DFT results

Within r²SCAN, glassy Ta2O5-HfO2-Al2O3 (molar ratio 39.1:55.1:5.8) (remark: a learned potential made the glass) is found to have a static dielectric constant of 17.499.

Within HSE, RbK2CaI5 (Immm) is found to have a calculated least direct gap of 4.31 eV, a calculated band gap with spin-orbit coupling of 4.11 eV and a calculated least direct gap with spin-orbit coupling of 4.11 eV.

N-type carriers in NbSeBr3 (P2/c) was studied in r²SCAN+SOC (remark: The undoped crystal's own electrons and holes change the coefficient by 10 μV/K or more up to 10¹⁹ per cm³ at 900 K, and the second set's often at heavier doping and lower temperature too. Those values hang on the gap, and on giving electrons and holes the same relaxation time. r2SCAN usually makes a gap too narrow. HSE06 gives these bands a gap of 1.68 eV), where its Seebeck coefficient at 300 K (doping 1e+18 per cm³) equals -596 μV/K, its Seebeck coefficient at 300 K (doping 1e+19 per cm³) equals -399 μV/K, its Seebeck coefficient at 300 K (doping 1e+20 per cm³) equals -214 μV/K and its Seebeck coefficient at 300 K (doping 1e+21 per cm³) equals -70 μV/K.

Within GGA-PBEsol, MoFe2AlN (P4/mmm) is found to have a volume of 11.5 Å³/atom.

Within r²SCAN+SOC, n-type carriers in Cs4Mg3H10 (Cmce) is found to have a Seebeck coefficient at 300 K (doping 1e+18 per cm³) of -486 μV/K, a Seebeck coefficient at 300 K (doping 1e+19 per cm³) of -291 μV/K and a Seebeck coefficient at 300 K (doping 1e+20 per cm³) of -122 μV/K.

Within r²SCAN, Nb2Pd9Sb (P4/mmm) is found to have a mean Bader basin volume (Nb) of 12.8 Å³, a mean Bader basin volume (Pd) of 16.0 Å³ and a mean Bader basin volume (Sb) of 18.9 Å³.

Within r²SCAN with HSE06 band edges, lithium at the strontium position (LiSr) in ordered Sr0.8Ca0.2O (I4/m) (growth conditions most conducive to defect formation) (remark: further charges may be stable) is found to have a formation energy with Fermi level at valence band top (charge +1) of 1.47 eV, a formation energy with Fermi level at valence band top (charge 0) of 1.72 eV and a formation energy with Fermi level at valence band top (charge -1) of 2.71 eV.

Sr3GeO5 (I4/mcm) was studied in r²SCAN, where its mean Bader basin volume (Sr) equals 16.4 Å³, its mean Bader basin volume (Ge) equals 7.7 Å³ and its mean Bader basin volume (O) equals 15.2 Å³.